DFT results

Y₃CoO₆ (No. 148); r²SCAN+rVV10; energy separation to the next conduction band at the CBM 0.12 eV; minimum VB1–VB2 splitting over states near the VBM 0.00 eV; hole effective mass in the lightest direction 12.63 m0; hole effective mass in the heaviest direction 15.08 m0; abs(E_v↑ − E_v↓) 0.00 eV; splitting between the top two valence bands at the VBM 0.18 eV